Computed values

1. Cr2RhTe6 in P-31m, #162: r2SCAN+rVV10 zz component of the Cr electric-field-gradient tensor in its principal axis system 0.02 ×10²¹ V/m², zz component of the Rh electric-field-gradient tensor in its principal axis system 0.39 ×10²¹ V/m², EFG asymmetry (Rh) 0.00, zz component of the Te electric-field-gradient tensor in its principal axis system 15.2 ×10²¹ V/m², EFG asymmetry (Te) 0.22
2. SrMgAu4Sn2 in R-3m, #166: r²SCAN R at λ = 450 nm 62 %, R at λ = 550 nm 63 %, R at λ = 633 nm 67 %, R at λ = 650 nm 68 %
3. ZrTa2Ga4 in I4/mmm: r²SCAN product of resistivity and electron mean free path along the least favourable axis 43.9 ×10⁻¹⁶ Ω m²
4. Sr3Al2O6 (105) surface in I4/mmm, #139, O termination above O: r²SCAN occupied surface-state energy relative to the VBM 0.51 eV, onset of empty surface states below the bulk CB edge 0.69 eV, directionally averaged tensile surface stress 0.7 N/m
5. Ba4CeTh3As8 in R-3m, #166: r2SCAN+rVV10 zz component of the Th electric-field-gradient tensor in its principal axis system 7.78 ×10²¹ V/m², EFG asymmetry (Th) 0.06, absolute value of eQV_zz/h at the thorium nucleus 585 MHz, highest nuclear quadrupole resonance frequency of thorium 175 MHz
6. Ba2Sn in I4/mmm, #139: GGA-PBEsol frequency of the lowest Γ-point optical mode (negative values denote imaginary frequencies) 62.96 cm⁻¹
7. UP2S7 in Fddd, #70, at 300 K: r2SCAN+rVV10 median mean free path of heat carriers 61 nm, median vg of heat-carrying phonons 1.9 km s⁻¹, median phonon scattering time for heat-carrying modes 29 ps
8. C8H5NiS3Se2 in P21: r2SCAN+rVV10 DOS effective mass md* of the conduction band 9.4 m₀, Nc at room temperature 7.2e+20 cm^-3, CB1–CB2 separation within the CBM spin channel 0.00 eV, effective hole mass 6.2 m₀, hole DOS effective mass 5.0 m₀, valence band effective density of states Nv at room temperature 2.8e+20 cm^-3